crystal  space group  method  volume [Å³/atom]
hexagonal RbScTe2  P6_3/mmc, no. 194  DFT-LDA  31.4
hexagonal Hf2CSb  P6_3/mmc, no. 194  r2SCAN meta-GGA  17.3
hexagonal TaMoCo6  P-6m2, no. 187  r2SCAN meta-GGA  11.8
Ra(IO3)2  C2/c  r2SCAN meta-GGA  19.5